{"compound": "MgZn4S5", "space_group": "I-4m2", "method": "LDA", "calculated smallest direct gap [eV]": 2.286}